{"compound": "AgIn₄", "space_group": "R3̄m", "method": "r2SCAN+D3(BJ)", "volume of the unit cell (hexagonal axes) [Å³]": 351.9, "number of atoms in the cell": 15}
{"compound": "Ag₂PbS₃", "space_group": "Cmc2₁", "method": "HSE", "cell volume (Z = 4) [Å³]": 617.2}
{"compound": "Pd₃Sn₄Sr₂Zn", "space_group": "P4̄m2", "method": "r²SCAN", "volume of the conventional unit cell [Å³]": 233.7, "number of formula units Z": 1, "volume per atom [Å³]": 23.37}
{"compound": "Nb₂WZn", "space_group": "P4/mmm", "method": "r²SCAN", "unit cell volume (Z = 1) [Å³]": 65.87}